Ta2Al4C5 (space group R-3m) was studied in r²SCAN, where its r2SCAN superconducting gap anisotropy on the Fermi surface equals 23 %, its clean-limit coherence length (r2SCAN) equals 45 nm, its intrinsic London penetration depth calculated with r²SCAN equals 92 nm, its r2SCAN-calculated λ × mean-squared phonon energy equals 906 meV² and its r2SCAN logarithmically averaged phonon energy ħω_log equals 14.4 meV. AcIr3Ga2 (space group P6/mmm) was studied in r²SCAN, where its r2SCAN superconducting gap anisotropy on the Fermi surface equals 102 %, its clean-limit coherence length (r2SCAN) equals 120 nm, its intrinsic London penetration depth calculated with r²SCAN equals 47 nm, its r2SCAN-calculated λ × mean-squared phonon energy equals 110 meV² and its r2SCAN logarithmically averaged phonon energy ħω_log equals 9.4 meV.